DFT results

With GGA-PBEsol, we obtain for orthorhombic Cu$_{4}$AgPtNi$_{2}$ in Pmm2 a unit-cell volume of 97.94 Å³ and a number of formula units Z of 1.
With r2SCAN+rVV10, we obtain for AlB2-type TaB2 in P6/mmm a unit-cell volume (3 atoms) of 27.21 Å³.
With GFN1-xTB (tight binding), we obtain for ε-Ti2N in P42/mnm a unit-cell volume of 73.88 Å³ and a number of formula units Z of 2.
With GGA-PBEsol, we obtain for MgMoO4 in I41/a a unit-cell volume of 259.0 Å³ and a number of atoms in the cell of 24.
Calculations on triclinic Al$_{6}$GaYIn$_{4}$N$_{12}$ in P1 with GGA-PBEsol yield a unit-cell volume (Z = 1) of 302.5 Å³.
With GGA-PBEsol, we obtain for LiZnSc4Ni2 in P4/mmm a unit-cell volume (8 atoms) of 135.1 Å³.
Calculations on orthorhombic Al$_{3}$In$_{2}$As$_{3}$Sb$_{2}$ in Imm2 with GGA-PBEsol yield a unit-cell volume of 546.7 Å³, a number of atoms in the cell of 20 and a volume per atom of 27.33 Å³.
Calculations on rhombohedral Pb$_{4}$Ge$_{3}$Sn in R3m with rev-vdW-DF2 yield a unit-cell volume (hexagonal axes) of 849.5 Å³ and a number of formula units Z of 3.